{"compound": "tetragonal Nb₁₇Se₃S₄", "space_group": "#99", "method": "r²SCAN+rVV10", "net magnetic moment [μB per formula unit]": 0.00}
{"compound": "AlCo2", "space_group": "Fd-3m", "method": "TASK", "remark": "another spin order may be lower", "net magnetic moment [μB per formula unit]": 3.41}
{"compound": "monoclinic HgCd₃GeTe₆", "space_group": "#5", "method": "HSE06", "net magnetic moment [μB per formula unit]": 0.00}
{"compound": "tetragonal MoPd₃Pt₄", "space_group": "#139", "method": "r²SCAN", "net magnetic moment [μB per formula unit]": 0.5}
{"compound": "tetragonal NiIn₃", "space_group": "#129", "method": "r²SCAN", "net magnetic moment [μB per formula unit]": 0.00}
{"compound": "TlAs", "space_group": "P21/m", "method": "r²SCAN", "net magnetic moment [μB per formula unit]": 0.00}
{"compound": "trigonal AgGaSnO₂", "space_group": "#147", "method": "r²SCAN+rVV10", "net magnetic moment [μB per formula unit]": 0.00}
{"compound": "tetragonal Ag(BF₄)Cl", "space_group": "#129", "method": "r²SCAN", "net magnetic moment [μB per formula unit]": 0.00}
{"compound": "triclinic Cu₄Mo₅O₁₇", "space_group": "#2", "method": "r²SCAN+U", "net magnetic moment [μB per formula unit]": 0.00}
{"compound": "Cd(SH)Br", "space_group": "P63mc", "method": "r²SCAN+rVV10", "net magnetic moment [μB per formula unit]": 0.00}
{"compound": "tetragonal ZrVSi", "space_group": "#139", "method": "r²SCAN", "net magnetic moment [μB per formula unit]": 0.00}
{"compound": "CrGaSe3", "space_group": "Cmc21", "method": "PBE0-1/3", "remark": "other calculations of this phase find no net moment", "net magnetic moment [μB per formula unit]": 3.0}